{"formula": "Zn2Au4ZrY", "sg": "P4/mmm", "xc": "r2SCAN", "unscreened intraband plasma energy [eV]": 5.62, "lowest principal unscreened plasma frequency [eV]": 5.53, "lowest-energy plasmon [eV]": 12.33, "−ε1/ε2 at 633 nm": 0.29, "solar-weighted absorptance of an optically thick sample [%]": 36, "visible light transmittance of a 10 nm film [%]": 31}
{"formula": "Ir2RhMg3Y3", "sg": "P-62m", "xc": "r2SCAN", "unscreened intraband plasma energy [eV]": 3.35, "lowest principal unscreened plasma frequency [eV]": 3.25, "−ε1/ε2 at 633 nm": 0.18, "solar-weighted absorptance of an optically thick sample [%]": 40, "visible light transmittance of a 10 nm film [%]": 22, "⟨ε2^inter⟩ (800–2500 nm)": 39}
{"formula": "Ir3Pr2Ge5", "sg": "Ibam", "xc": "r2SCAN", "unscreened intraband plasma energy [eV]": 2.53, "lowest principal unscreened plasma frequency [eV]": 2.41, "lowest-energy plasmon [eV]": 16.97, "solar-weighted absorptance of an optically thick sample [%]": 51, "visible light transmittance of a 10 nm film [%]": 30, "spectral extent of optical hyperbolicity [eV]": 0.00}
{"formula": "Zn4PdSc5", "sg": "P4/mmm", "xc": "r2SCAN", "unscreened intraband plasma energy [eV]": 4.36, "lowest principal unscreened plasma frequency [eV]": 3.81, "lowest-energy plasmon [eV]": 12.93, "−ε1/ε2 at 633 nm": 0.05, "solar-weighted absorptance of an optically thick sample [%]": 47, "visible light transmittance of a 10 nm film [%]": 34}
{"formula": "AuPt2Sc", "sg": "P4/mmm", "xc": "r2SCAN", "unscreened intraband plasma energy [eV]": 2.54, "lowest-energy plasmon [eV]": 11.36, "solar-weighted absorptance of an optically thick sample [%]": 40, "visible light transmittance of a 10 nm film [%]": 7, "spectral extent of optical hyperbolicity [eV]": 0.00, "⟨ε2^inter⟩ (800–2500 nm)": 12}
{"formula": "NiFe", "sg": "C2/m", "xc": "r2SCAN", "unscreened intraband plasma energy [eV]": 6.73, "lowest principal unscreened plasma frequency [eV]": 5.79, "lowest-energy plasmon [eV]": 11.72, "−ε1/ε2 at 633 nm": 0.34, "solar-weighted absorptance of an optically thick sample [%]": 33, "visible light transmittance of a 10 nm film [%]": 20}
{"formula": "TaNb2Sn", "sg": "P4/mmm", "xc": "r2SCAN", "unscreened intraband plasma energy [eV]": 3.90, "lowest principal unscreened plasma frequency [eV]": 3.31, "lowest-energy plasmon [eV]": 19.53, "solar-weighted absorptance of an optically thick sample [%]": 42, "visible light transmittance of a 10 nm film [%]": 18, "spectral extent of optical hyperbolicity [eV]": 0.00}
{"formula": "InZn7Cu5", "sg": "Imm2", "xc": "r2SCAN", "unscreened intraband plasma energy [eV]": 5.24, "lowest principal unscreened plasma frequency [eV]": 5.11, "lowest-energy plasmon [eV]": 12.54, "−ε1/ε2 at 633 nm": 1.3, "solar-weighted absorptance of an optically thick sample [%]": 20, "visible light transmittance of a 10 nm film [%]": 15}
{"formula": "ScPS", "sg": "P4/nmm", "xc": "r2SCAN", "unscreened intraband plasma energy [eV]": 4.99, "lowest principal unscreened plasma frequency [eV]": 0.49, "lowest-energy plasmon [eV]": 1.55, "photon-energy span of the clear window above the plasmon [eV]": 0.00, "solar-weighted absorptance of an optically thick sample [%]": 49, "visible light transmittance of a 10 nm film [%]": 32}
{"formula": "Ni3As2", "sg": "Ibam", "xc": "r2SCAN", "unscreened intraband plasma energy [eV]": 4.11, "lowest principal unscreened plasma frequency [eV]": 3.83, "lowest-energy plasmon [eV]": 20.26, "−ε1/ε2 at 633 nm": 0.18, "solar-weighted absorptance of an optically thick sample [%]": 38, "visible light transmittance of a 10 nm film [%]": 19}
{"formula": "Pt4MgSr2Sb3", "sg": "P-4m2", "xc": "r2SCAN", "unscreened intraband plasma energy [eV]": 4.29, "lowest principal unscreened plasma frequency [eV]": 4.04, "lowest-energy plasmon [eV]": 13.44, "−ε1/ε2 at 633 nm": 0.19, "solar-weighted absorptance of an optically thick sample [%]": 45, "visible light transmittance of a 10 nm film [%]": 39}
{"formula": "InCu2Mg", "sg": "Fm-3m", "xc": "r2SCAN", "unscreened intraband plasma energy [eV]": 7.76, "lowest-energy plasmon [eV]": 12.54, "solar-weighted absorptance of an optically thick sample [%]": 29, "visible light transmittance of a 10 nm film [%]": 12, "⟨ε2^inter⟩ (800–2500 nm)": 9.0}
{"formula": "Sn5In2Ir5", "sg": "I4mm", "xc": "r2SCAN", "unscreened intraband plasma energy [eV]": 2.64, "lowest principal unscreened plasma frequency [eV]": 2.53, "lowest-energy plasmon [eV]": 14.79, "solar-weighted absorptance of an optically thick sample [%]": 51, "visible light transmittance of a 10 nm film [%]": 28, "spectral extent of optical hyperbolicity [eV]": 0.00}
{"formula": "In3Au2Ag4", "sg": "P-1", "xc": "r2SCAN", "unscreened intraband plasma energy [eV]": 7.16, "lowest principal unscreened plasma frequency [eV]": 6.42, "lowest-energy plasmon [eV]": 9.71, "−ε1/ε2 at 633 nm": 1.1, "solar-weighted absorptance of an optically thick sample [%]": 21, "visible light transmittance of a 10 nm film [%]": 23}
{"formula": "ZrBiS2", "sg": "R-3m", "xc": "r2SCAN", "unscreened intraband plasma energy [eV]": 5.33, "lowest principal unscreened plasma frequency [eV]": 4.30, "lowest-energy plasmon [eV]": 8.17, "−ε1/ε2 at 633 nm": 0.12, "solar-weighted absorptance of an optically thick sample [%]": 43, "visible light transmittance of a 10 nm film [%]": 51}
{"formula": "Mn4CrV3", "sg": "P4/mmm", "xc": "r2SCAN", "unscreened intraband plasma energy [eV]": 4.41, "lowest principal unscreened plasma frequency [eV]": 4.32, "lowest-energy plasmon [eV]": 15.40, "solar-weighted absorptance of an optically thick sample [%]": 47, "visible light transmittance of a 10 nm film [%]": 27, "spectral extent of optical hyperbolicity [eV]": 0.00}